Calculated properties

Cd$_{4}$SiGeSe$_{8}$ (Amm2, No. 38); DFT-PBEsol; unit cell volume 768.7 Å³; number of atoms in the cell 28
Ba$_{2}$SbNbSe$_{6}$ (P$\bar{3}$m1, No. 164); DFT-r2SCAN; unit cell volume (10 atoms) 304.3 Å³
B2 ScAl (Pm$\bar{3}$m, No. 221); r²SCAN+rVV10; unit cell volume (Z = 1) 38.04 Å³; volume per atom 19.02 Å³
In$_{5}$Sb$_{4}$Te (I$\bar{4}$, No. 82); r²SCAN+rVV10; unit cell volume (20 atoms) 724.2 Å³
Ba$_{5}$Al$_{2}$Sn$_{5}$ (C2/m, No. 12); DFT-r2SCAN; unit cell volume 883.9 Å³; number of atoms in the cell 24
CaPdIn5 (P4/mmm); DFT-PBEsol; unit cell volume 162.1 Å³; number of formula units Z 1
Fe2Ir (I41/amd); DFT-r2SCAN; unit cell volume (24 atoms) 313.0 Å³; volume per atom 13.04 Å³
AsSbSTe$_{2}$ (Imm2, No. 44); SevenNet-l3i5 (machine-learned potential); unit cell volume (20 atoms) 556.4 Å³; volume per atom 27.82 Å³
NbCrB$_{2}$ (Amm2, No. 38); DFT-PBEsol; unit cell volume 77.95 Å³; number of atoms in the cell 8; volume per atom 9.744 Å³
diphosphorus trisulfide (P$_{2}$S$_{3}$) (C2/m, No. 12); PBE+D3(BJ); unit cell volume (Z = 4) 373.2 Å³
Nb2FeB2 (P4/mbm); OFR2; unit cell volume 112.2 Å³; number of atoms in the cell 10
Ca$_{2}$UO$_{4}$ (Pbam, No. 55); r²SCAN+U; unit cell volume (14 atoms) 204.4 Å³; volume per atom 14.60 Å³
TiCoAl (P$\bar{6}$2m, No. 189); DFT-r2SCAN; unit cell volume (Z = 3) 122.9 Å³
AlF3 (Cmmm); DFT-r2SCAN; unit cell volume 198.6 Å³; number of atoms in the cell 16
CoIn2 (P4/mmm); r²SCAN+rVV10; unit cell volume 56.77 Å³; number of atoms in the cell 3
HfRhCo$_{4}$ (F$\bar{4}$3m, No. 216); DFT-HSE06; unit cell volume (24 atoms) 319.5 Å³
Ba4Se3 (R-3m); DFT-PBEsol; unit cell volume (hexagonal axes, 21 atoms) 839.9 Å³
K$_{4}$Nb$_{2}$S$_{11}$ (Pca2$_{1}$, No. 29); revPBE+D3; unit cell volume 1695 Å³; number of atoms in the cell 68
Zn2SeTe (P3m1); DFT (LDA); unit cell volume 100.4 Å³; number of formula units Z 1
Mn$_{2}$SiGe (P2$_{1}$, No. 4); PET-OMat-S (machine-learned potential); unit cell volume 100.5 Å³; number of formula units Z 2
C16H19BrO3 (P-1); r²SCAN+rVV10; unit cell volume 700.4 Å³; number of formula units Z 2
KMgP (P4/nmm); DFT-r2SCAN; unit cell volume (Z = 2) 149.6 Å³
Bi$_{4}$B$_{18}$SeS$_{17}$ (P$\bar{3}$m1, No. 164); r²SCAN+rVV10; unit cell volume 1382 Å³; number of atoms in the cell 80
V$_{6}$Ni$_{6}$B (Fd$\bar{3}$m, No. 227); DFT-PBE; unit cell volume 1221 Å³; number of atoms in the cell 104; volume per atom 11.74 Å³
InBSF$_{4}$ (F$\bar{4}$3m, No. 216); SevenNet-l3i5 (machine-learned potential); unit cell volume (28 atoms) 385.0 Å³; volume per atom 13.75 Å³
MgZnIn4O8 (F-43m); PW91; unit cell volume 752.1 Å³; number of atoms in the cell 56
Al (Fm-3m); PBE+D3(BJ); unit cell volume 62.94 Å³; number of atoms in the cell 4
MoSi (P2$_{1}$3, No. 198); DFT (LDA); unit cell volume 111.8 Å³; number of formula units Z 4
vanadium(II) chloride (VCl$_{2}$) (Fm$\bar{3}$m, No. 225); DFT-PBEsol; unit cell volume (Z = 4) 227.1 Å³
CoNiAs$_{2}$ (Pnnm, No. 58); PET-OMat-S (machine-learned potential); unit cell volume 112.4 Å³; number of formula units Z 2
Sn$_{2}$Pt$_{2}$S$_{6}$TeSe (Cm, No. 8); HSE06+D3(BJ); unit cell volume 503.2 Å³; number of formula units Z 2
rubidium dibromoiodide (RbIBr$_{2}$) (R$\bar{3}$m, No. 166); PET-OMAD-S+D3(BJ) (machine-learned potential); unit cell volume (hexagonal axes, 12 atoms) 400.9 Å³